Calculated properties

DFT-PBEsol predicts that TiZn (Cmmm) has a volume of the unit cell of 59.57 Å³ and a number of formula units Z of 2.
rigid-ion Morse (force field) gives SnSi2O6 (#5) a volume of the unit cell of 266.8 Å³ and a number of formula units Z of 2.